Calculated properties

According to r²SCAN, orthorhombic AuCu2 (#63) has a unit cell volume (Z = 4) of 162.7 Å³ and a volume per atom of 13.56 Å³.